{"formula": "Sr2CoPdO6", "sg": "P-1", "xc": "hybrid DFT (HSE06)", "largest absolute integrated magnetization in any Co atomic sphere [Bohr magnetons]": 3.17, "largest absolute integrated magnetization in any O atomic sphere [Bohr magnetons]": 0.23}
{"formula": "SrGaF6", "sg": "R-3m", "xc": "hybrid DFT (HSE06)", "largest absolute integrated magnetization in any F atomic sphere [Bohr magnetons]": 0.17}